Calculated properties

r²SCAN predicts that CsY₂F₇ in Cmmm has a net magnetic moment of 0.00 μB/formula unit.

r²SCAN predicts that ScHf₂InN in P4/mmm has a magnetic moment per formula unit of 0.00 μB.

BLYP gives BaOsAsO₆ in P312 (remark: not the ground state) a total magnetic moment of 1.00 μB/formula unit.

r²SCAN predicts that AgPaO₃ in R3̄c has a net magnetic moment of 0.00 μB/formula unit.

r²SCAN gives Hf12Ti5N18 in P-3m1 a total spin moment per formula unit of 0.00 μB.

r²SCAN gives HfTiCrMn₃ in R3m a magnetic moment per formula unit of 3.27 μB.

PBE gives caesium hexafluorogermanate in Fm3̄m a total spin moment of 0.00 μB per formula unit.

PBEsol predicts that alpha-sodium manganese(III) oxide has a net magnetic moment per f.u. of 0.00 μ_B.

HISS gives CsInVCl₆ in P312 (remark: not the ground state) a magnetic moment of 3.00 μB/formula unit.

r²SCAN predicts that Ti₂CO in Fd3̄m has a magnetic moment of 0.00 μB per formula unit.

r²SCAN predicts that Cr3Nb5VO21 in Cm (remark: another spin order may be lower) has a magnetic moment per formula unit of 6.0 μB.

r²SCAN gives Cu₂TcO₄Cl₃ in C2 a net moment of 0.00 μB/formula unit.

LDA gives MnFe₃ in P4/mmm (remark: other calculations of this phase find no net moment) a net magnetic moment per f.u. of 6.90 μ_B.

r²SCAN+rVV10 gives BaPdTeO₅ in Imma a net moment per formula unit of 0.00 μB.

HSE06 predicts that LiCaP in Pnma has a magnetic moment of 0.00 μB per formula unit.

r²SCAN predicts that Mn₂Cu₄InSn in R3̄m has a net magnetic moment of 8.09 μB/formula unit.

r²SCAN predicts that Zr₂Cl in P3̄m1 (remark: the magnetic order is undecided) has a net magnetic moment per f.u. of 0.00 μ_B.

r²SCAN gives ScMgCCl in P63mc a net magnetic moment of 0.00 μB/formula unit.

r²SCAN predicts that TiCuAl in Imma has a magnetic moment of 1.3 μB/formula unit.

r²SCAN+rVV10 predicts that CsSi₄(SeH)₃Se₇ in P1 has a total magnetic moment per formula unit of 0.00 μB.

r²SCAN+rVV10 gives HfFe₅ in F4̄3m a magnetic moment of 11.69 μB/formula unit.

r²SCAN predicts that MgSb2S4 in Fd-3m has a net magnetic moment of 0.00 μB per formula unit.

r²SCAN predicts that Cu₂CdGe₃S₈ in R3̄m has a net magnetic moment per f.u. of 0.00 μ_B.

r²SCAN+rVV10 predicts that CaHg2 in P6/mmm has a total magnetic moment of 0.00 μB/formula unit.